First-principles data

YGa$_{3}$O$_{6}$ (P6$_{3}$/mmc) | r²SCAN | net magnetic moment 0.00 μB per formula unit
Ca4FeO5 (R-3m) | r2SCAN+U+rVV10 (remark: the magnetic order is undecided) | net magnetic moment 4.0 μB per formula unit
CaSn2 (Cmcm) | r²SCAN | net magnetic moment 0.00 μB per formula unit
MnTe (P6$_{3}$/mmc) | GGA-PBEsol (remark: not the ground state) | net magnetic moment 3.70 μB per formula unit
MgPtGa$_{2}$ (Cmcm) | r²SCAN | net magnetic moment 0.00 μB per formula unit
MgGeO$_{3}$ (R$\bar{3}$c) | HSE | net magnetic moment 0.00 μB per formula unit
ZrMnNi4Te6 (Pm) | r2SCAN+rVV10 (remark: doubtful; another spin order may be lower) | net magnetic moment 1.38 μB per formula unit
WPt$_{12}$Ga$_{3}$ (P4/mmm) | r²SCAN | net magnetic moment 0.18 μB per formula unit
V$_{2}$Se$_{3}$Te (R3m) | HSE (remark: another spin order may be lower) | net magnetic moment 2.07 μB per formula unit
TlCuHfTe$_{3}$ (Cmcm) | r2SCAN+rVV10 | net magnetic moment 0.00 μB per formula unit
Ca$_{2}$CrSbO$_{5}$ (Ima2) | PBE+U | net magnetic moment 0.00 μB per formula unit
Sc$_{2}$Mn$_{2}$Fe$_{3}$CoC$_{2}$ (Fmmm) | r²SCAN (remark: doubtful; another spin order may be lower) | net magnetic moment 10.29 μB per formula unit
ZnMn2O4 (I41/amd) | PBE0 (remark: in its own antiferromagnetic order) | net magnetic moment 0.00 μB per formula unit
MgSc$_{3}$GeN$_{5}$ (P3m1) | r²SCAN | net magnetic moment 0.00 μB per formula unit
cubic perovskite CsCaI$_{3}$ | r2SCAN+rVV10 | net magnetic moment 0.00 μB per formula unit
Te$_{2}$S (P3m1) | r2SCAN+rVV10 | net magnetic moment 0.00 μB per formula unit
La$_{8}$Te (P$\bar{6}$2m) | r²SCAN | net magnetic moment 1.48 μB per formula unit
LiLuMgSe$_{3}$ (R3m) | r2SCAN+rVV10 | net magnetic moment 0.00 μB per formula unit
AuNi₄Tb (F-43m) | GGA-PBEsol | net magnetic moment 6.89 μB per formula unit
Ca$_{2}$LaCu$_{2}$GaO$_{7}$ (Ima2) | r2SCAN+U | net magnetic moment 0.00 μB per formula unit
Rb$_{2}$LiSc$_{3}$S$_{6}$ (R$\bar{3}$m) | r2SCAN+rVV10 | net magnetic moment 0.00 μB per formula unit
Fe$_{3}$Pt$_{2}$Pd (P4/mmm) | LDA (remark: another spin order may be lower) | net magnetic moment 9.60 μB per formula unit
CrZn$_{12}$ (Im$\bar{3}$) | HSE12s (remark: not the ground state) | net magnetic moment 4.03 μB per formula unit
1T-TiSe2 (P-3m1) | optB86b-vdW | net magnetic moment 0.00 μB per formula unit